Computed values

crystal & space group & theory & remark & result \\
\hline
FeO & Immm & r2SCAN+U & the magnetic order is undecided & total magnetic moment 0.00 μB per formula unit \\
CeMnH$_{5}$ (cerium manganese hydride) & Cmcm & DFT (r2SCAN) & - & M$_{tot}$ 0.00 μB per formula unit \\
Co2Ag & P4/mmm & DFT-PBEsol & another spin order may be lower & total magnetic moment 3.65 μB per formula unit \\
PbBi2NiO6 & P21/c & r2SCAN+rVV10 & - & magnetic moment 0.00 μB/formula unit \\
Pt8Cd & I4/mmm & DFT (r2SCAN) & - & total magnetic moment per formula unit 0.00 μB \\
V4Fe4Zn3Cu & I4mm & DFT-PBEsol & - & magnetic moment 0.19 μB/formula unit \\
CsPd$_{2}$Te$_{3}$ (cesium palladium telluride) & R-3m & r2SCAN+rVV10 & - & net magnetisation per formula unit 0.00 μB \\
Fe3Co4Sb & P4/mmm & DFT (r2SCAN) & - & total magnetic moment 16.28 μB/formula unit \\